Calculated properties

## BiAlPd2 (P4/mmm, No. 123)
r2SCAN results
Pd 4d orbital occupancy per atom: 9.4
occupied Pd 4d band center relative to the Fermi level: -3.38 eV
Al 3p orbital occupancy per atom: 2.0
occupied Al 3p band center relative to the Fermi level: -4.15 eV
Bi 6s orbital occupancy per atom: 1.9
occupied Bi 6s band center relative to the Fermi level: -10.75 eV

## P4/mmm FePt(100) on P42/nmc HfO2(001), fit 2
r²SCAN+rVV10 results
smallest cross-interface atomic separation: 2.00 Å
interfacial dipole energy: -0.550 eV

## GaZr2 (I4/mcm, No. 140), (103) slab
r2SCAN results
γ_surf: 1.97 J m-2

## RbNaHg2I6 (R3)
r²SCAN+rVV10 results
main component Vzz of the EFG tensor at Rb: 1.57 ×10²¹ V/m²
rubidium electric field gradient (EFG) asymmetry parameter: 0.00
magnitude of the Rb quadrupole coupling constant: 5.05 MHz
highest pure quadrupole resonance frequency of rubidium: 2.53 MHz
main component Vzz of the EFG tensor at Na: 0.187 ×10²¹ V/m²
sodium electric field gradient (EFG) asymmetry parameter: 0.00